{"formula": "CGd2N6Si4", "sg": "P21/c, no. 14", "xc": "DFT (r2SCAN)", "remark": "the magnetic order is undecided", "magnetic moment [μB/formula unit]": 0.00}
{"formula": "Br4Cl2CrRb2", "sg": "Cmme, no. 67", "xc": "r2SCAN+U+rVV10", "total spin moment [μB per formula unit]": 0.00}
{"formula": "ReTe2", "sg": "P-3m1, no. 164", "xc": "DFT (LDA)", "remark": "another spin order may be lower", "net magnetic moment [μB per formula unit]": 0.92}
{"formula": "CrO3V", "sg": "R-3, no. 148", "xc": "r2SCAN+U", "magnetic moment [μB per formula unit]": 0.00}
{"formula": "FeGa2Se4", "sg": "I-42m, no. 121", "xc": "DFT-PBE", "net magnetic moment [μB per formula unit]": 0.00}
{"formula": "TmNiBi", "sg": "F-43m", "xc": "DFT-PBEsol", "remark": "other calculations of this phase find no net moment", "magnetic moment per formula unit [μB]": 1.67}
{"formula": "Hf2N6RbW3", "sg": "P-6m2, no. 187", "xc": "DFT (r2SCAN)", "total spin moment [μB per formula unit]": 0.00}
{"formula": "CoNa2NiO4", "sg": "P-3m1, no. 164", "xc": "DFT-PBEsol", "remark": "another spin order may be lower", "net magnetic moment [μB/formula unit]": 1.02}
{"formula": "Hf10InGa3C6Sb", "sg": "P3m1", "xc": "DFT-PBEsol", "total spin moment per formula unit [μB]": 0.00}
{"formula": "CoFe3Nb2", "sg": "R-3m, no. 166", "xc": "DFT (r2SCAN)", "total spin moment [μB/formula unit]": 9.36}
{"formula": "C6I2Se2Sr3", "sg": "P-3m1, no. 164", "xc": "r2SCAN+rVV10", "magnetic moment per formula unit [μB]": 0.00}
{"formula": "Ca4Mn6O13", "sg": "Fmm2, no. 42", "xc": "DFT (r2SCAN)", "total magnetic moment [μB/formula unit]": 0.00}
{"formula": "Hf3Cr2C2N3", "sg": "I4mm", "xc": "M06-SX", "remark": "another spin order may be lower", "net moment [μB/formula unit]": 6.04}
{"formula": "CrMn4Nb5", "sg": "P4/mmm, no. 123", "xc": "r2SCAN+rVV10", "net magnetic moment [μB/formula unit]": 0.83}
{"formula": "Cr2La3N6", "sg": "C2/m, no. 12", "xc": "DFT (r2SCAN)", "net magnetic moment [μB/formula unit]": 1.20}
{"formula": "VNi3", "sg": "P63/mmc", "xc": "DFT (r2SCAN)", "total magnetic moment per formula unit [μB]": 0.00}
{"formula": "La2NiO6Rh", "sg": "P21/c, no. 14", "xc": "DFT (r2SCAN)", "remark": "the magnetic order is undecided", "total magnetic moment [μB/formula unit]": 3.0}
{"formula": "CI2LaY", "sg": "R3m, no. 160", "xc": "BEEF-vdW", "total magnetic moment [μB per formula unit]": 0.00}
{"formula": "HfV2", "sg": "P63/mmc, no. 194", "xc": "DFT-PBE", "net moment [μB/formula unit]": 0.00}
{"formula": "Co4Fe3Sn2", "sg": "P-3m1, no. 164", "xc": "hybrid DFT (HSE06)", "remark": "another spin order may be lower", "total magnetic moment [μB per formula unit]": 16.24}
{"formula": "MoO2(OH)2", "sg": "Fmm2", "xc": "r2SCAN+D4", "total magnetic moment [μB per formula unit]": 0.00}
{"formula": "C2Mo3N2Ti", "sg": "P3m1, no. 156", "xc": "HSEsol", "remark": "another spin order may be lower", "net moment [μB per formula unit]": 0.76}
{"formula": "Ru2AlSi2", "sg": "I4/mmm", "xc": "DFT (r2SCAN)", "net magnetic moment per formula unit [μB]": 1.0}
{"formula": "Cu3Ni2Pd3", "sg": "Immm, no. 71", "xc": "DFT (r2SCAN)", "net magnetic moment [μB per formula unit]": 1.93}